formula & symmetry & case & method & cubic forces at classical thermal displacements percent of harmonic & four phonon percent of heat carrying phonons scattering & tunnelling percent of conductivity \\
\hline
Sm4N2S3 & C2/m & T/K = 600 & r²SCAN & 21 & 11 & 5 \\